| compound | symmetry | system | theory | remark | result |
|---|---|---|---|---|---|
| Cu2RbCs2F7 | I4/mmm | - | r2SCAN+U | - | calculated energy band gap 2.0 eV |
| VCa6SO7 | F-43m | - | DFT (PBEsol) | - | net magnetization 0.1 μB per atom |
| MgCu2O4 | Pbcm | - | r2SCAN meta-GGA | - | Mg NQCC (absolute value) 6.17 MHz; frequency of the uppermost Mg NQR line 1.65 MHz |
| GdBaI4 | C2/c | - | r2SCAN+rVV10 | - | atomic volume 39 Å3/atom |
| Pt7Rh2 | C2/m | - | r2SCAN+rVV10 | - | shear modulus G 96 GPa; Young's modulus of elasticity 257 GPa |
| InTa3 | P4/mmm | (100) plane strained biaxially by +2.4% | PET-MAD-S 1.6 (machine-learned potential) | - | lowest q = 0 optical phonon frequency ν_opt (minus sign if imaginary) 100.3 cm^-1 |
| ordered Hf0.125Zr0.875Si | Cm | - | r2SCAN meta-GGA | - | calculated energy band gap 0.0 eV |
| CsCuZrTeS2 | Cmcm | - | r2SCAN+rVV10 | - | Cu–S nearest-neighbor distance 2.27 Å; Cu–Te nearest-neighbor distance 2.59 Å; Zr–S nearest-neighbor distance 2.60 Å; Cs–S nearest-neighbor distance 3.45 Å |
| CuLaOTe | P4/nmm | - | r2SCAN+D4 | - | electron effective mass m* 0.43 m0 |
| Ba4SiP | P4/mmm | - | DFT-LDA | - | average DOS within approximately ±0.2 eV of the Fermi level 0.818 states/eV per atom |
| Al3U | Pm-3m | silicon on the aluminum site (Si_Al), substituted fraction x = 1/24 | DFT (PBEsol) | not the ground state | average DOS within approximately ±0.4 eV of the Fermi level 1.564 states/eV per atom; spin polarization near the Fermi level 42.39 %; highest spin moment of any atom 1.696 Bohr magnetons |
| Sn2Pd3Ba | P6mm | - | HSE06 hybrid DFT | - | calculated energy band gap 0.0 eV |
| SrMgPd5P2 | P4/mmm | - | r2SCAN meta-GGA | - | electronic density of states at the Fermi level N(EF) 0.26 per eV per atom |
| In5NbSc6 | Cmmm | - | r2SCAN meta-GGA | - | K0 79 GPa |
| PtCaSr2 | Pnma | - | r2SCAN meta-GGA | - | ρλ figure of merit along the worst transport axis 52.4 ×10⁻¹⁶ Ω m² |
| LiPb2B5O10 | P21/m | - | r2SCAN shifted to the HSE06 gap | - | threshold energy for direct absorption of 1 per micrometer 5.30 eV; calculated onset energy in excess of the band gap Eg 0.54 eV; threshold energy for direct absorption of 10 per micrometer 5.59 eV; optical absorption coefficient for vertical transitions at a wavelength of 589 nm 0.00 per μm; theoretical maximum power conversion efficiency of a 0.5 μm thick solar cell from direct absorption 0.0 % |
| InCuSrS3 | P21/m | magnesium on the indium site (Mg_In), defect formation energy minimized over growth conditions | r2SCAN with HSE06 band edges | further charges may be stable | defect formation energy at the valence band maximum (q = -1) 0.50 eV |
| TiCoLa2O6 | P21/c | at T = 300 K | r2SCAN+U | - | a-axis lattice thermal conductivity 4.2 W m⁻¹ K⁻¹; b-direction phonon thermal conductivity kph 3.2 W m⁻¹ K⁻¹; lattice thermal conductivity along [001] 4.3 W m⁻¹ K⁻¹ |
| BiSb3O9 | P21/m | Sn on Bi's site, in equilibrium with the phases into which the crystal would decompose | r2SCAN with HSE06 band edges | - | formation energy (EF = Eg/2) 1.68 eV |
| Ca4Co3Ir3Pb2 | R-3m | 1 + 1 superlattice | DFT (PBEsol) | - | density ρ 9.849 g/cm^3; mean nearest-neighbour distance 2.802 Å; unit-cell edge length a 5.435 Å; c lattice constant 26.26 Å; average distance d_avg from Ir to the 6 nearest atoms 2.738 Å; average distance d_avg from Co to the 6 nearest atoms 2.681 Å |
| Ga3Ti | I4/mmm | - | r2SCAN meta-GGA | - | K0 112 GPa |
| Sn2BeCaP4 | I-4 | - | B3LYP | - | calculated minimum direct band gap 1.82 eV; calculated band gap including spin-orbit coupling 1.79 eV; density ρ 3.41 g/cm^3; formation energy with respect to competing phases 166 meV/atom |
| ThPt2Ge2 | P4/nmm | - | r2SCAN meta-GGA | In frozen waves, with the same functional and other k-points, the mode nearest to the one at 12 cm⁻¹ lies at 7i, so that frequency is doubtful | dν/dP of the highest-wavenumber mode 3.2 cm-1/GPa; Grüneisen parameter of the highest-frequency mode 2.08; lowest mode Grüneisen parameter γi, excluding modes below 50 cm-1 1.4; elastic bulk modulus 160 GPa |
| Zn2IrCd | I-4m2 | - | PET-OMat-S (machine-learned potential) | - | modulus of rigidity (Hill average) 33.02 GPa; E_Hill 91.55 GPa; elastic constant C11 151.6 GPa; elastic constant C12 145.7 GPa; elastic constant C13 104.9 GPa; elastic constant C33 192.4 GPa |